Computed values

We ran r²SCAN+rVV10 with HSE06 band edges on Zn at the In position in cubic InAs (F-43m) and found that its trap level Et − Ev (0/-) is 0.02 eV and its trap depth Ec − Et (0/-) is 0.40 eV. As measured, InAs (F-43m) has a defect level above the valence band of 25 meV (for Zn, acceptor). As measured, InAs (zincblende, F-43m) has a defect level above the valence band of 0.01 eV (for Zn, shallow acceptor). We ran r2SCAN on Ca3Rh4In4 (I-43m) and found that its shortest Rh–In bond length is 2.54 Å and its shortest Ca–In bond length is 3.30 Å. When Y3In3TiS8 (R-3m) is calculated with HSE06 + SOC, the ratio of a-axis electrical conductivity to relaxation time at 300 K without doping is 0.0026 ×10¹⁸ per Ω m s, the ratio of a-axis electrical conductivity to relaxation time at 600 K without doping is 0.13 ×10¹⁸ per Ω m s, the ratio of a-axis electrical conductivity to relaxation time at 900 K without doping is 0.61 ×10¹⁸ per Ω m s, the intrinsic electrical conductivity in the c direction divided by the relaxation time at 300 K is 0.0052 ×10¹⁸ per Ω m s, the intrinsic electrical conductivity in the c direction divided by the relaxation time at 600 K is 0.27 ×10¹⁸ per Ω m s and the intrinsic electrical conductivity in the c direction divided by the relaxation time at 900 K is 1.3 ×10¹⁸ per Ω m s. When SrNiRuAs2 (I-4m2) is calculated with HSE06, the theoretical Eg is 0.00 eV. When Rb3ScCr2S6 (C2/m) is calculated with r2SCAN, the energy above the ground-state hull is 20 meV per atom, the atomisation energy per atom is 4.04 eV/atom and the density ρ is 3.67 g cm⁻³. When Ra4PoI5 (Immm) is calculated with r²SCAN+rVV10, the ε2^inter(3 eV) is 0.15 and the ε2^inter(5 eV) is 3.1. When P42/mnm TaO2(110) on C2/c LaNbO4(010) is calculated with r²SCAN+rVV10 with HSE06 band edges (remark: this method failed a lab check: a barrier's change between two metals on one substrate), the Schottky barrier to the conduction band is 0.768 eV and the Schottky barrier to the valence band is 4.49 eV. We ran WC on K2AgSb (Cmcm) (-1.5% [100] uniaxial strain) and found that its strain energy Es is 0.910 meV per atom and its uniaxial tensile stress (negative in compression) is -0.603 GPa. When CsPaGeO5 (C2/c) is calculated with r2SCAN, the energy above the ground-state hull is 37 meV per atom, the atomisation energy per atom is 5.87 eV/atom, the density ρ is 6.08 g cm⁻³ and the formation enthalpy with spin-orbit coupling is -2.739 eV/atom. When Mn2Ga2S5 (P-3m1) is calculated with r²SCAN+rVV10, the root-mean-square displacement of manganese along the c axis at 298 K is 0.125 Å, the square root of the mean-square displacement (MSD) of Mn along an axis normal to c at 298 K is 0.122 Å, the square root of the mean-square displacement (MSD) of Ga along an axis normal to c at 298 K is 0.097 Å and the square root of the mean-square displacement (MSD) of S along an axis normal to c at 298 K is 0.103 Å. We ran r²SCAN+rVV10 on PuO2(SeO3) (P2_1/m) and found that its mean atomic volume is 14.7 A^3/atom. We ran r2SCAN on WMo3 (Pm-3n) and found that its mean atomic volume is 15.9 A^3/atom. When a neutral Hg vacancy in Zr15Ag2Hg2Sb (R-3c) is calculated with r²SCAN+rVV10, the net magnetic moment of the vacancy supercell relative to the pristine supercell is 0.07 μB. We ran HSE06 on Cu3Ni4ZrO12 (Im-3) and found that its theoretical Eg is 0.00 eV. When Ba3Co3Fe2O12 (Ia-3d) is calculated with r²SCAN+U, the B0 is 120 GPa. We ran r²SCAN+U on orthorhombic CrVO4 and found that its root-mean-square displacement of oxygen atoms along a at 298 K is 0.080 Å, its root-mean-square displacement of oxygen atoms along b at 298 K is 0.080 Å and its root-mean-square displacement of oxygen along the c axis at 298 K is 0.079 Å. When C16H12N2O4PbS (P-1) is calculated with r²SCAN+rVV10, the elastic constant C44 is 9.8 GPa, the elastic constant C55 is 8.5 GPa, the elastic constant C66 is 9.6 GPa, the elastic constant C14 is -0.7 GPa, the elastic constant C15 is 0.6 GPa and the elastic constant C16 is 2.3 GPa. We ran r²SCAN + SOC on valence-band holes in AgOCN (P2_1/m) and found that its Seebeck coefficient at 600 K and a carrier concentration of 1e+18 cm⁻³ is 738 μV K⁻¹, its Seebeck coefficient at 600 K and a carrier concentration of 1e+19 cm⁻³ is 540 μV K⁻¹, its Seebeck coefficient at 600 K and a carrier concentration of 1e+20 cm⁻³ is 343 μV K⁻¹ and its Seebeck coefficient at 600 K and a carrier concentration of 1e+21 cm⁻³ is 155 μV K⁻¹. When Fe2MnAl(1 0 1) (I4mm) (outermost layer a half layer of Mn, subsurface Fe) is calculated with r2SCAN, the average surface energy is 2.14 J m-2 and the mean direction-averaged surface stress (tensile positive) is 1.8 N/m. We ran r²SCAN and r²SCAN+rVV10 on MoO2F2 (Pmc2_1) (remark: has imaginary modes) and found that its ε(0) is 4.1. When In15SnBi4 (P4/mmm) is calculated with r²SCAN+rVV10, the hyperbolic bandwidth is 0.00 eV and the average imaginary part of the interband relative permittivity (800–2500 nm) is 68. When Ca2Pd2Al (C2/c) is calculated with r2SCAN, the F_vib(50 K) is 28 meV per atom, the F_vib(100 K) is 24 meV per atom, the F_vib(200 K) is 4 meV per atom, the F_vib(298 K) is -28 meV per atom, the F_vib(600 K) is -168 meV per atom and the F_vib(1000 K) is -413 meV per atom. When RbIn(SeO3)2 (Pnma) is calculated with r2SCAN, the mean vibrational wavenumber of the Rb sublattice is 74 cm⁻¹, the mean vibrational wavenumber of the In sublattice is 167 cm⁻¹, the mean vibrational wavenumber of the Se sublattice is 253 cm⁻¹ and the mean vibrational wavenumber of the O sublattice is 424 cm⁻¹. We ran r2SCAN on KPt2Se3 (P-3m1) and found that its density ρ is 7.05 g cm⁻³, its energy relative to competing phases is -54 meV per atom and its atomisation energy per atom is 4.05 eV/atom.